DFT results

PET-OMat-S (machine-learned potential) run on PdZnF4 in I-4, No. 82 (remark: without LO-TO splitting) finished: top zone-centre optical mode = 520 cm-1
PBEsol run on CoAlSi in P4/nmm, No. 129 finished: mean atomic volume = 13.0 Å^3/atom
r²SCAN+rVV10 run on Bi3GaS6 in Cmc21, No. 36 finished: averaged Bi self-IFC = 80 N/m, averaged Ga self-IFC = 176 N/m, averaged S self-IFC = 99 N/m
r2SCAN run on Hf3Fe8Ge in R3m, No. 160 finished: net magnetization = 1.32 μB/atom
r2SCAN run on A15 Nb3Ge in Pm-3n finished: closest Nb–Nb contact distance = 2.57 Å, shortest Nb–Ge distance = 2.88 Å
r2SCAN run on NbV6W2 in P-1, No. 2 finished: average QTAIM atomic volume of Nb = 17.8 Å^3, average QTAIM atomic volume of V = 12.4 Å^3, average QTAIM atomic volume of W = 19.2 Å^3
r²SCAN shifted to the HSE06 gap run on Ba2FeN2 in C2/m, No. 12 finished: static refractive index n(0) = 2.87, high-frequency dielectric constant = 8.23, optical constant n at 589 nm = 3.09, long-wavelength Δn = 0.581, 589 nm birefringence = 0.375, E_onset (direct absorption, α = 1/μm) = 1.48 eV
r2SCAN run on KRb3Pt2H4 in P-4m2 finished: cell length a = 5.703 Å, c-axis lattice parameter = 8.009 Å, crystal density = 4.396 g/cm3, average nearest-neighbor distance = 2.143 Å
N12 run on Ba2MgS2I2 in I4/mmm finished: conduction-band effective mass = 0.52 m0
r2SCAN run on Ti3VC2N2 in P4mm, No. 99 finished: heat of formation = -1.39 eV per atom
r²SCAN with HSE06 band edges run on LiMg2RuH7 in P63/mmc, interstitial H, in equilibrium with the phases into which the crystal would decompose finished: formation energy at the VBM for charge state +1 = -1.55 eV, formation energy at the VBM for charge state -1 = 4.54 eV
r²SCAN+U shifted to the HSE06 gap run on Co2Ti3Sb(PO4)6 in P1 finished: computed excess of the optical onset over the energy gap = 0.05 eV, E_onset (direct absorption, α = 10/μm) = 4.40 eV, direct optical absorption coefficient α at λ = 589 nm = 0.53 per μm, ideal solar cell efficiency η (thickness L = 0.5 μm, direct absorption) = 8.8 %